Computed values

Task: estimate the PBEsol+DMFT result for Ni5AgSe (P4/mmm).
Answer: Sommerfeld parameter γ 21.035 mJ/(mol K²)

Task: estimate the r²SCAN result for Bi2PuO4Te (P4/mmm).
Answer: ΔE_hull 26 meV/atom, cohesive energy Ec 4.59 eV/atom, electronic density of states at the Fermi level N(EF) 0.28 per eV per atom, bare electronic specific heat coefficient γ 5.28 mJ/(mol K²), mass density 9.99 g/cc and energy of formation including the spin-orbit interaction -1.816 eV/atom

Q: What does PBEsol+DMFT give for HfZrNbTe6 (P3m1) (-1.6% biaxial strain in the (0001) plane)?
A: The Sommerfeld parameter γ is 12.483 mJ/(mol K²).

Task: estimate the r²SCAN result for Ga4PAs2Sb (P-42m).
Answer: lowest zone-center optical phonon frequency (negative if imaginary) 77.20 1/cm, isotropically averaged linear thermal expansion coefficient (TEC) at room temperature 6.107 10⁻⁶/K, mode-averaged Grüneisen parameter at room temperature 0.776, CP(T = 300 K) 185.20 J/(mol K) and S_298.15 257.60 J/(mol K)

Q: What does r2SCAN+rVV10 give for amorphous 83.3SiO2-12.5GeO2-4.2P2O5 (mol%) (remark: a learned potential made the glass; the cells have voids)?
A: The S_vib(300 K) is 1.77 k_B per atom and the ZPE is 102 meV/atom.

Q: What does r²SCAN give for TiVMo (P3m1)?
A: The ΔE_hull is 24 meV/atom, the cohesive energy Ec is 5.07 eV/atom, the electronic density of states at the Fermi level N(EF) is 0.85 per eV per atom, the bare electronic specific heat coefficient γ is 6.03 mJ/(mol K²) and the mass density is 7.12 g/cc.

Task: estimate the PBEsol+DMFT result for Ru2Co3Pd2 (C2/m).
Answer: Sommerfeld parameter γ 65.471 mJ/(mol K²)

Q: What does r²SCAN give for MnPd6Au2 (P-1)?
A: The ΔE_hull is 18 meV/atom, the cohesive energy Ec is 4.06 eV/atom, the electronic density of states at the Fermi level N(EF) is 0.63 per eV per atom, the bare electronic specific heat coefficient γ is 13.32 mJ/(mol K²), the mass density is 12.93 g/cc and the energy of formation including the spin-orbit interaction is -0.209 eV/atom.

Q: What does r²SCAN give for Sc5Ag4In (P4/mmm)?
A: The ΔE_hull is 13 meV/atom, the cohesive energy Ec is 3.73 eV/atom, the electronic density of states at the Fermi level N(EF) is 0.73 per eV per atom, the bare electronic specific heat coefficient γ is 17.1 mJ/(mol K²) and the mass density is 6.27 g/cc.

Task: estimate the PBEsol+DMFT result for Co2PtNi2Al5 (P4/mmm).
Answer: Sommerfeld parameter γ 12.94 mJ/(mol K²)

Task: estimate the PBEsol+DMFT result for Sc4CoAg3 (P4/mmm) (+1.2% uniaxial strain along [001]).
Answer: Sommerfeld parameter γ 18.432 mJ/(mol K²)

Q: What does r2SCAN+U give for NiGeO3 (R-3)?
A: The S_vib at 50 K is 2.0 J/(mol K), the S_vib at 100 K is 13.0 J/(mol K), the S_vib at 200 K is 45.5 J/(mol K), the S_vib at 298 K is 77.0 J/(mol K), the S_vib at 600 K is 149.5 J/(mol K) and the S_vib at 1000 K is 209.5 J/(mol K).

Q: What does r²SCAN give for BeGeP2 (I-42d)?
A: The isotropically averaged linear thermal expansion coefficient (TEC) at room temperature is 4.766 10⁻⁶/K, the mode-averaged Grüneisen parameter at room temperature is 0.697, the CP(T = 300 K) is 78.84 J/(mol K) and the S_298.15 is 77.56 J/(mol K).

Task: estimate the r²SCAN result for co-substituted Au4Al (Pd on 2/16 Au sites, Ga on 2/4 Al sites).
Answer: relative volume change upon formation from the pure elements -2.96 %, heat of formation (ΔH_form) -0.216 eV/atom and energy relative to the lowest-energy decomposition products 0.024 eV/atom

Q: What does r²SCAN give for NbPd6Ag (P4/mmm)?
A: The ΔE_hull is 0.0 meV/atom, the cohesive energy Ec is 4.54 eV/atom, the electronic density of states at the Fermi level N(EF) is 0.62 per eV per atom, the bare electronic specific heat coefficient γ is 11.60 mJ/(mol K²) and the mass density is 11.33 g/cc.

Task: estimate the GGA-PBEsol result for InAlS3 (R3c).
Answer: lowest zone-center optical phonon frequency (negative if imaginary) 85.28 1/cm, mean clamped-ion dielectric constant 8.309, isotropically averaged linear thermal expansion coefficient (TEC) at room temperature 8.930 10⁻⁶/K, mode-averaged Grüneisen parameter at room temperature 1.217, CP(T = 300 K) 112.90 J/(mol K) and S_298.15 135.80 J/(mol K)